r²SCAN+rVV10 gives cubic TlNaFr2Cl6 in Fm-3m a formation energy from the elements of -1.8 eV atom⁻¹.